Simulation summary

| Crystal | Space group | System | Functional | Electron work function [eV] |
|---|---|---|---|---|
| Zr2Co3Ir | R-3m | (0001) surface, ending in Zr over Ir | r2SCAN | 3.9 |
| (001)-oriented AlCuSc2 surface | P4/mmm, No. 123 | top layer Sc, then Cu | r2SCAN | 3.5 |